First-principles data

According to HSE06+D3(BJ), triclinic S [P-1] (under an applied pressure of 1 GPa) has a calculated direct band gap of 3.093 eV and a median energy of optical excitations of 6.556 eV.